DFT results

According to r2SCAN+rVV10, CsH₂Te (Cmcm, No. 63) has a daylight through a 10 nm film of 82 %, a width of hyperbolic range of 1.38 eV and a mean interband ε2 from 800 to 2500 nm of 0.00.
According to r2SCAN+rVV10, CaLaSr₂Te₄ (P2/m, No. 10) has a daylight through a 10 nm film of 89 %, a width of hyperbolic range of 0.00 eV and a mean interband ε2 from 800 to 2500 nm of 0.96.
According to r2SCAN+rVV10, GaKSb (Pmmn, No. 59) has a daylight through a 10 nm film of 33 %, a width of hyperbolic range of 0.99 eV and a mean interband ε2 from 800 to 2500 nm of 0.91.
According to r²SCAN, Ag₅Ca₅Zn₂ (C2/m, No. 12) has a daylight through a 10 nm film of 43 %, a width of hyperbolic range of 0.00 eV and a mean interband ε2 from 800 to 2500 nm of 38.